Calculated properties

trigonal IrLaO6Rh (No. 163), 300 K by r²SCAN => phonon thermal conductivity 5.0 W m⁻¹ K⁻¹, isotope-pure lattice thermal conductivity (LTC) 5.0 W m⁻¹ K⁻¹, phonon thermal conductivity for a grain size of 100 nm 3.9 W m⁻¹ K⁻¹, thermal diffusivity due to phonons 2.1 mm²/s, heat capacity at constant volume (Cv) 2.37 MJ/(m³ K), anharmonic phonon line width in % of frequency (heat-capacity-weighted average) 1.2
orthorhombic S2Si, 300 K by r²SCAN+rVV10 => a-axis lattice thermal conductivity 1.1 W m⁻¹ K⁻¹, LTC along the b-axis 1.2 W m⁻¹ K⁻¹, lattice thermal conductivity along [001] 36 W m⁻¹ K⁻¹
rhombohedral O6Rh2Sr3 (No. 167), 600 K by r²SCAN => a-axis lattice thermal conductivity 2.1 W m⁻¹ K⁻¹, LTC along the b-axis 2.1 W m⁻¹ K⁻¹, lattice thermal conductivity along [001] 3.8 W m⁻¹ K⁻¹
monoclinic Fe3O8Si2 (No. 14), 300 K by r²SCAN+U => a-axis lattice thermal conductivity 6.8 W m⁻¹ K⁻¹, LTC along the b-axis 8.0 W m⁻¹ K⁻¹, lattice thermal conductivity along [001] 6.7 W m⁻¹ K⁻¹
tetragonal BiGaNi2Ti2 (No. 122), 600 K by r²SCAN => a-axis lattice thermal conductivity 4.4 W m⁻¹ K⁻¹, LTC along the b-axis 4.4 W m⁻¹ K⁻¹, lattice thermal conductivity along [001] 3.8 W m⁻¹ K⁻¹
Lu2S3 (R-3c), at 300 K by r²SCAN => a-axis lattice thermal conductivity 6.0 W m⁻¹ K⁻¹, LTC along the b-axis 6.0 W m⁻¹ K⁻¹, lattice thermal conductivity along [001] 7.7 W m⁻¹ K⁻¹
trigonal MnO6PtSr (No. 149), 300 K by r²SCAN => a-axis lattice thermal conductivity 7.5 W m⁻¹ K⁻¹, LTC along the b-axis 7.5 W m⁻¹ K⁻¹, lattice thermal conductivity along [001] 3.4 W m⁻¹ K⁻¹
monoclinic BiCoO5P (No. 14), 300 K by r²SCAN+U => phonon thermal conductivity 2.3 W m⁻¹ K⁻¹, isotope-pure lattice thermal conductivity (LTC) 2.3 W m⁻¹ K⁻¹, phonon thermal conductivity for a grain size of 100 nm 1.7 W m⁻¹ K⁻¹, thermal diffusivity due to phonons 0.99 mm²/s, heat capacity at constant volume (Cv) 2.32 MJ/(m³ K), anharmonic phonon line width in % of frequency (heat-capacity-weighted average) 2.9
rhombohedral Ba3NaO6Sb (No. 167), 600 K by r²SCAN => a-axis lattice thermal conductivity 1.9 W m⁻¹ K⁻¹, LTC along the b-axis 1.9 W m⁻¹ K⁻¹, lattice thermal conductivity along [001] 2.4 W m⁻¹ K⁻¹
strontianite (CO3Sr), 600 K by r²SCAN => phonon thermal conductivity 1.8 W m⁻¹ K⁻¹, isotope-pure lattice thermal conductivity (LTC) 1.8 W m⁻¹ K⁻¹, thermal diffusivity due to phonons 0.68 mm²/s, heat capacity at constant volume (Cv) 2.68 MJ/(m³ K)
CuInTe2 (Pmn21), at 300 K by r²SCAN+rVV10 => phonon thermal conductivity 5.3 W m⁻¹ K⁻¹, isotope-pure lattice thermal conductivity (LTC) 5.3 W m⁻¹ K⁻¹, phonon thermal conductivity for a grain size of 100 nm 2.7 W m⁻¹ K⁻¹, thermal diffusivity due to phonons 3.9 mm²/s, heat capacity at constant volume (Cv) 1.34 MJ/(m³ K), anharmonic phonon line width in % of frequency (heat-capacity-weighted average) 2.0; vs measured: CuInTe2 (chalcopyrite, I-42d): thermal conductivity 4.9 W/(m K) (300 K)
monoclinic BaS3V (No. 9), 600 K by r²SCAN => a-axis lattice thermal conductivity 0.48 W m⁻¹ K⁻¹, LTC along the b-axis 0.50 W m⁻¹ K⁻¹, lattice thermal conductivity along [001] 1.0 W m⁻¹ K⁻¹
trigonal Dy2O2S (No. 164), 600 K by r²SCAN => phonon thermal conductivity 7.3 W m⁻¹ K⁻¹, isotope-pure lattice thermal conductivity (LTC) 7.3 W m⁻¹ K⁻¹, phonon thermal conductivity for a grain size of 100 nm 5.0 W m⁻¹ K⁻¹, thermal diffusivity due to phonons 3.0 mm²/s, heat capacity at constant volume (Cv) 2.42 MJ/(m³ K), anharmonic phonon line width in % of frequency (heat-capacity-weighted average) 2.5
orthorhombic Al4As2O9 (No. 55), 600 K by r²SCAN => phonon thermal conductivity 7.8 W m⁻¹ K⁻¹, isotope-pure lattice thermal conductivity (LTC) 7.8 W m⁻¹ K⁻¹, phonon thermal conductivity for a grain size of 100 nm 5.4 W m⁻¹ K⁻¹, thermal diffusivity due to phonons 2.4 mm²/s, heat capacity at constant volume (Cv) 3.28 MJ/(m³ K), anharmonic phonon line width in % of frequency (heat-capacity-weighted average) 2.0
alpha-NaS2Sb, 300 K by r²SCAN => a-axis lattice thermal conductivity 1.6 W m⁻¹ K⁻¹, LTC along the b-axis 1.2 W m⁻¹ K⁻¹, lattice thermal conductivity along [001] 1.8 W m⁻¹ K⁻¹
tetragonal AsHoO4 (No. 141), 600 K by r²SCAN => a-axis lattice thermal conductivity 5.0 W m⁻¹ K⁻¹, LTC along the b-axis 5.0 W m⁻¹ K⁻¹, lattice thermal conductivity along [001] 6.2 W m⁻¹ K⁻¹
ZrTiN2 (P4/mmm), at 600 K by r²SCAN (remark: metallic, and in good metals electrons carry most of the heat; by r2SCAN, their part is 29 W/(m K) at 300 K; the lattice part leaves out scattering by electrons, so may be too high) => a-axis lattice thermal conductivity 10 W m⁻¹ K⁻¹, LTC along the b-axis 10 W m⁻¹ K⁻¹, lattice thermal conductivity along [001] 9.6 W m⁻¹ K⁻¹
trigonal CaF6Ni2 (No. 162), 300 K by r²SCAN+U => phonon thermal conductivity 7.8 W m⁻¹ K⁻¹, isotope-pure lattice thermal conductivity (LTC) 7.9 W m⁻¹ K⁻¹, phonon thermal conductivity for a grain size of 100 nm 5.6 W m⁻¹ K⁻¹, thermal diffusivity due to phonons 2.8 mm²/s, heat capacity at constant volume (Cv) 2.78 MJ/(m³ K), anharmonic phonon line width in % of frequency (heat-capacity-weighted average) 1.7
hexagonal BaLiSb (No. 194), 600 K by r²SCAN+rVV10 => a-axis lattice thermal conductivity 1.6 W m⁻¹ K⁻¹, LTC along the b-axis 1.6 W m⁻¹ K⁻¹, lattice thermal conductivity along [001] 1.5 W m⁻¹ K⁻¹
tetragonal AlCuIn4Se8 (No. 111), 300 K by r²SCAN+rVV10 => phonon thermal conductivity 3.0 W m⁻¹ K⁻¹, isotope-pure lattice thermal conductivity (LTC) 3.0 W m⁻¹ K⁻¹, phonon thermal conductivity for a grain size of 100 nm 1.8 W m⁻¹ K⁻¹, thermal diffusivity due to phonons 2.1 mm²/s, heat capacity at constant volume (Cv) 1.46 MJ/(m³ K), anharmonic phonon line width in % of frequency (heat-capacity-weighted average) 1.5
monoclinic CaIr2O9Sr3 (No. 14), 600 K by r²SCAN => phonon thermal conductivity 1.6 W m⁻¹ K⁻¹, isotope-pure lattice thermal conductivity (LTC) 1.6 W m⁻¹ K⁻¹, phonon thermal conductivity for a grain size of 100 nm 1.4 W m⁻¹ K⁻¹, thermal diffusivity due to phonons 0.54 mm²/s, heat capacity at constant volume (Cv) 2.96 MJ/(m³ K), anharmonic phonon line width in % of frequency (heat-capacity-weighted average) 5.6
A-type Eu2O3 (No. 164), 600 K by r²SCAN => phonon thermal conductivity 3.2 W m⁻¹ K⁻¹, isotope-pure lattice thermal conductivity (LTC) 3.2 W m⁻¹ K⁻¹, phonon thermal conductivity for a grain size of 100 nm 2.6 W m⁻¹ K⁻¹, thermal diffusivity due to phonons 1.2 mm²/s, heat capacity at constant volume (Cv) 2.77 MJ/(m³ K), anharmonic phonon line width in % of frequency (heat-capacity-weighted average) 5.9
orthorhombic HfMnSe5Sr2 (No. 36), 300 K by r²SCAN+rVV10 => phonon thermal conductivity 1.1 W m⁻¹ K⁻¹, isotope-pure lattice thermal conductivity (LTC) 1.1 W m⁻¹ K⁻¹, phonon thermal conductivity for a grain size of 100 nm 0.88 W m⁻¹ K⁻¹, thermal diffusivity due to phonons 0.71 mm²/s, heat capacity at constant volume (Cv) 1.54 MJ/(m³ K), anharmonic phonon line width in % of frequency (heat-capacity-weighted average) 2.6
tetragonal AsBiCa4O (No. 107), 600 K by r²SCAN => phonon thermal conductivity 1.5 W m⁻¹ K⁻¹, isotope-pure lattice thermal conductivity (LTC) 1.5 W m⁻¹ K⁻¹, phonon thermal conductivity for a grain size of 100 nm 1.2 W m⁻¹ K⁻¹, thermal diffusivity due to phonons 0.92 mm²/s, heat capacity at constant volume (Cv) 1.63 MJ/(m³ K), anharmonic phonon line width in % of frequency (heat-capacity-weighted average) 5.8
Na3CrCl6 (P-31c), at 300 K by r²SCAN+U => a-axis lattice thermal conductivity 0.88 W m⁻¹ K⁻¹, LTC along the b-axis 0.88 W m⁻¹ K⁻¹, lattice thermal conductivity along [001] 1.0 W m⁻¹ K⁻¹
orthorhombic InLa3S6 (No. 18), 300 K by r²SCAN => a-axis lattice thermal conductivity 1.3 W m⁻¹ K⁻¹, LTC along the b-axis 1.1 W m⁻¹ K⁻¹, lattice thermal conductivity along [001] 2.3 W m⁻¹ K⁻¹
LiMnAs (P4/nmm), at 300 K by r²SCAN => phonon thermal conductivity 9.2 W m⁻¹ K⁻¹, isotope-pure lattice thermal conductivity (LTC) 9.3 W m⁻¹ K⁻¹, phonon thermal conductivity for a grain size of 100 nm 5.6 W m⁻¹ K⁻¹, thermal diffusivity due to phonons 4.4 mm²/s, heat capacity at constant volume (Cv) 2.08 MJ/(m³ K), anharmonic phonon line width in % of frequency (heat-capacity-weighted average) 1.3
CrSnVO6 (P42nm), at 600 K by r²SCAN+U => phonon thermal conductivity 4.1 W m⁻¹ K⁻¹, isotope-pure lattice thermal conductivity (LTC) 4.1 W m⁻¹ K⁻¹, phonon thermal conductivity for a grain size of 100 nm 3.4 W m⁻¹ K⁻¹, thermal diffusivity due to phonons 1.1 mm²/s, heat capacity at constant volume (Cv) 3.61 MJ/(m³ K), anharmonic phonon line width in % of frequency (heat-capacity-weighted average) 5.5
rhombohedral CrF6Mo (No. 148), 600 K by r²SCAN+U => phonon thermal conductivity 5.3 W m⁻¹ K⁻¹, isotope-pure lattice thermal conductivity (LTC) 5.3 W m⁻¹ K⁻¹, phonon thermal conductivity for a grain size of 100 nm 4.4 W m⁻¹ K⁻¹, thermal diffusivity due to phonons 1.7 mm²/s, heat capacity at constant volume (Cv) 3.04 MJ/(m³ K), anharmonic phonon line width in % of frequency (heat-capacity-weighted average) 4.0
orthorhombic BaMg2S3 (No. 71), 300 K by r²SCAN => a-axis lattice thermal conductivity 3.2 W m⁻¹ K⁻¹, LTC along the b-axis 4.2 W m⁻¹ K⁻¹, lattice thermal conductivity along [001] 2.7 W m⁻¹ K⁻¹
scheelite-type O4ScV (No. 88), 300 K by r²SCAN => a-axis lattice thermal conductivity 6.1 W m⁻¹ K⁻¹, LTC along the b-axis 6.1 W m⁻¹ K⁻¹, lattice thermal conductivity along [001] 4.2 W m⁻¹ K⁻¹
monoclinic Ga2NiO6Te (No. 15), 600 K by r²SCAN+U => a-axis lattice thermal conductivity 3.3 W m⁻¹ K⁻¹, LTC along the b-axis 3.2 W m⁻¹ K⁻¹, lattice thermal conductivity along [001] 5.0 W m⁻¹ K⁻¹